- Fe2TiIn (P4/mmm): DFT-r2SCAN E_hull 203 meV atom⁻¹, E_coh per atom 4.09 eV/atom, total DOS at the Fermi energy 0.83 per eV per atom, γ_band 7.80 mJ/(mol K²), ρ 7.48 g/cm^3
- CoPt3 (Pmmn): PBEsol+DMFT Sommerfeld parameter γ 62.28 mJ/(mol K²)
- Ti6CoSe2 (P-62m): DFT-r2SCAN E_hull 8 meV atom⁻¹, E_coh per atom 4.91 eV/atom, total DOS at the Fermi energy 0.62 per eV per atom, γ_band 13.05 mJ/(mol K²), ρ 6.04 g/cm^3
- CuAuZnAl (F-43m): DFT-r2SCAN E_hull 73 meV atom⁻¹, E_coh per atom 3.31 eV/atom, total DOS at the Fermi energy 0.18 per eV per atom, γ_band 1.64 mJ/(mol K²), ρ 10.25 g/cm^3, SOC-corrected formation energy -0.230 eV/atom
- CoCuAl2(110) (Fm-3m), slab thickness = 6.1 Å: PBEsol+DMFT Sommerfeld parameter γ 6.788 mJ/(mol K²)
- CaTi4O8 (P-1): r2SCAN+U lattice vibrational entropy at 50 K 10 J/(mol K), lattice vibrational entropy at 100 K 44 J/(mol K), lattice vibrational entropy at 200 K 134 J/(mol K), lattice vibrational entropy at 298 K 220 J/(mol K), lattice vibrational entropy at 600 K 413 J/(mol K), lattice vibrational entropy at 1000 K 571 J/(mol K)
- Ta3W2Mo(010) (Cmmm), slab thickness = 13.6 Å: PBEsol+DMFT Sommerfeld parameter γ 11.322 mJ/(mol K²)
- Ti2AlN (P63/mmc): DFT-r2SCAN Cp at room temperature 80.8 J/(mol K), specific heat capacity at room temperature 0.592 J/(g K), electronic heat capacity 1.2 J/(mol K)
- diiridium trisulfide (Ir2S3) (R-3c): DFT-r2SCAN lattice vibrational entropy at 50 K 7.0 J/(mol K), lattice vibrational entropy at 100 K 28.5 J/(mol K), lattice vibrational entropy at 200 K 75.5 J/(mol K), lattice vibrational entropy at 298 K 114.5 J/(mol K), lattice vibrational entropy at 600 K 194.0 J/(mol K), lattice vibrational entropy at 1000 K 256.0 J/(mol K); vs measured: Ir2S3 (Pbcn): standard entropy 23.2 cal/(mol K) (298 K)
- Mg7In12Ga (R-3): DFT-r2SCAN E_hull 57 meV atom⁻¹, E_coh per atom 2.24 eV/atom, total DOS at the Fermi energy 0.42 per eV per atom, γ_band 19.8 mJ/(mol K²), ρ 5.63 g/cm^3
- Sr2AgZn6Al (C2/m): DFT-r2SCAN E_hull 91 meV atom⁻¹, E_coh per atom 2.08 eV/atom, total DOS at the Fermi energy 0.45 per eV per atom, γ_band 10.7 mJ/(mol K²), ρ 5.39 g/cm^3
- Y2PdAg (P4/mmm): PBEsol+DMFT Sommerfeld parameter γ 7.048 mJ/(mol K²)
- Ca2CoGa4Ge2 (I4/mmm): r2SCAN+DMFT at 600 K with a fixed double counting magnetic-ion share of the DMFT DOS at the gap edge where that share is smaller (0 if gapless or if a wide band sets the gap) 0.00 %, electronic heat capacity coefficient by DMFT 6.21 mJ/(mol K²)
- NdVO3 (P-1): r2SCAN+U lattice vibrational entropy at 50 K 6.0 J/(mol K), lattice vibrational entropy at 100 K 23.0 J/(mol K), lattice vibrational entropy at 200 K 63.0 J/(mol K), lattice vibrational entropy at 298 K 98.5 J/(mol K), lattice vibrational entropy at 600 K 174.5 J/(mol K), lattice vibrational entropy at 1000 K 235.5 J/(mol K)
- Ni2BiSbAs2 (P21): PBEsol+DMFT Sommerfeld parameter γ 5.160 mJ/(mol K²)
- La4ReBr5 (C2/m): r2SCAN+rVV10 E_hull 49 meV atom⁻¹, E_coh per atom 4.77 eV/atom, total DOS at the Fermi energy 0.48 per eV per atom, γ_band 11.2 mJ/(mol K²), ρ 5.54 g/cm^3, SOC-corrected formation energy -1.529 eV/atom
- non-crystalline Si0.6B0.4O0.72N0.72: r2SCAN+rVV10 (remark: a learned potential made the glass) phonon entropy at room temperature 1.32 k_B per atom, E_ZPE 119 meV atom⁻¹
- LaPtGe2 (Cmcm): DFT-r2SCAN E_hull 0.0 meV atom⁻¹, E_coh per atom 5.35 eV/atom, total DOS at the Fermi energy 0.33 per eV per atom, γ_band 3.16 mJ/(mol K²), ρ 9.39 g/cm^3, SOC-corrected formation energy -1.005 eV/atom
- La2Ir4SbAs3 (P-4m2): DFT-r2SCAN E_hull 91 meV atom⁻¹, E_coh per atom 5.55 eV/atom, total DOS at the Fermi energy 0.44 per eV per atom, γ_band 10.5 mJ/(mol K²), ρ 11.9 g/cm^3, SOC-corrected formation energy -0.788 eV/atom
- Y6Ag2S (P21/c): DFT-r2SCAN E_hull 29 meV atom⁻¹, E_coh per atom 4.34 eV/atom, total DOS at the Fermi energy 0.80 per eV per atom, γ_band 17.01 mJ/(mol K²), ρ 5.22 g/cm^3
- LiGdCuTe4 (Pmm2): r2SCAN+rVV10, harmonic high-to-low edge ratio of the lowest-lying vibrational band gap at the r2SCAN level (1 if no gap opens) 1.07, phonon zero-point energy computed with the r2SCAN functional 23.7 meV atom⁻¹, vibrational entropy S_vib at 298 K (r2SCAN) 308.0 J/(mol K), volumetric heat capacity at 298 K in the harmonic approximation (r2SCAN) 1.455 MJ/(m³·K)
- Ni3GaTe2, atomically thin sheet, double layer, interlayer rotation 180°, Te at the Ga top site: PBEsol+DMFT Sommerfeld parameter γ 10.416 mJ/(mol K²)
- Sc4SiTeSe2 (P2/m): DFT-r2SCAN E_hull 39 meV atom⁻¹, E_coh per atom 4.97 eV/atom, total DOS at the Fermi energy 0.42 per eV per atom, γ_band 7.84 mJ/(mol K²), ρ 4.70 g/cm^3, SOC-corrected formation energy -1.456 eV/atom
- CaMn6AlGe5 (Cm): DFT-r2SCAN E_hull 96 meV atom⁻¹, E_coh per atom 3.64 eV/atom, total DOS at the Fermi energy 0.40 per eV per atom, γ_band 12.1 mJ/(mol K²), ρ 6.13 g/cm^3